Formula & Theory & Remark & Conduction band offset (ScN relative to SiC) [eV] \\
\hline
cubic ScN(100) on top of SiC(110) [F-43m] & HSE06 & this method missed its lab check & -1.26 \\